DFT results

With HSE06 hybrid DFT, we obtain for ZrTa2C3 in Immm a volume of the conventional unit cell (Z = 2) of 138.4 Å³ and a volume per atom of 11.54 Å³. With BEEF-vdW, we obtain for Sr2Mg5Ag5 in Pmmm a volume of the conventional unit cell of 295.3 Å³, a number of atoms in the cell of 12 and a volume per atom of 24.61 Å³. With MACE-MPA-0+D3(BJ) (machine-learned potential), we obtain for ZrSi3O8 in P2/m a volume of the conventional unit cell (12 atoms) of 108.9 Å³. Calculations on NbSn₃S₂Se₆ in P3m1, no. 156 with rev-vdW-DF2 yield a volume of the conventional unit cell (Z = 1) of 292.6 Å³ and a volume per atom of 24.38 Å³.